[r²SCAN] Rb4NpF10 (I4/m): convex hull distance ΔE_hull = 6 meV per atom, cohesive energy = 4.19 eV/atom, mass density = 4.20 g/cm^3, formation energy with SOC = -3.131 eV/atom
[r²SCAN] CaAl2F8 (C2/c): convex hull distance ΔE_hull = 72 meV per atom, cohesive energy = 5.38 eV/atom, mass density = 3.03 g/cm^3